Compound, Symmetry, Method, Remark, Result
Mg2V3O8, C2/m, r2SCAN+U, -, cell volume V 273.0 Å³; number of formula units Z 2; volume per atom 10.50 Å³
AlInGa2P4, I-42m, GFN1-xTB (tight binding), -, volume of the conventional unit cell 365.4 Å³; number of atoms in the cell 16
Na2ZnGe2S6, Cc, B3LYP, it relaxed far from the starting structure, cell volume V (44 atoms) 1112 Å³
Ti, Fm-3m, GFN1-xTB (tight binding), -, volume of the conventional unit cell 73.21 Å³; number of atoms in the cell 4; volume per atom 18.30 Å³
Li2ScGaSe4, I-4, MACE-MPA-0 (machine-learned potential), -, unit-cell volume 411.4 Å³; number of atoms in the cell 16
GaAlNSb, P3m1, PBEsol, -, unit-cell volume 72.03 Å³; number of formula units Z 1; volume per atom 18.01 Å³
MoSeTe, R3m, LDA, -, unit cell volume (hexagonal axes) 198.0 Å³; number of formula units Z 3
Ca2MgTl3, P-3m1, r²SCAN, -, conventional cell volume (6 atoms) 162.0 Å³